{"formula": "MnHgGeS₃", "sg": "Cmcm, orthorhombic", "xc": "r2SCAN", "DOS at EF with SOC [per eV per atom]": 0.17}
{"formula": "W3MoS4Te4", "sg": "Cm", "xc": "HISS", "calculated Eg [eV]": 1.52}
{"formula": "VSbS₂", "sg": "C2/c, monoclinic", "xc": "r2SCAN", "remark": "metallic, and in good metals electrons carry most of the heat", "Pugh's ductility index (B/G)": 3.56, "longitudinal sound velocity [km s⁻¹]": 4.51, "transverse sound velocity [km s⁻¹]": 2.04, "average acoustic velocity [km s⁻¹]": 2.30, "Debye characteristic temperature [K]": 249, "minimum lattice contribution to the thermal conductivity [W/m-K]": 0.63}
{"formula": "ScKTeSe", "sg": "R3m, rhombohedral", "case": "at T = 300 K", "xc": "r2SCAN+rVV10", "percentage ratio of third-order to harmonic forces under classical thermal sampling": 21, "Γ_4ph as a percentage of Γ_total for heat-carrying phonons": 8, "percentage contribution of tunneling to thermal conductivity": 3}
{"formula": "CoV₂O₁₀P₂", "sg": "P2₁/c, monoclinic", "xc": "r2SCAN+U", "bulk modulus [GPa]": 107}
{"formula": "Y₆As₃P₂S", "sg": "C2/m, monoclinic", "xc": "r2SCAN", "resistivity–mean free path product along the worst axis [×10⁻¹⁶ Ω m²]": 45.1}
{"formula": "VMoS₂Se₂", "sg": "P3m1, trigonal", "case": "at a pressure of 2 GPa", "xc": "r2SCAN+D3(BJ)", "lowest Γ-point phonon frequency excluding acoustic modes (imaginary reported as negative) [cm-1]": 35.15}
{"formula": "arsenic dioxide (AsO₂)", "case": "P on the O site (P_O) (site 1 of 3) in a sheet, 1/16 substitution", "xc": "LDA", "remark": "doubtful", "conduction band minimum below the vacuum level [eV]": 6.53}